- Ni2PdPt (space group P4/mmm): r2SCAN+SOC Ni orbital moment for magnetization along the c axis 0.067 μB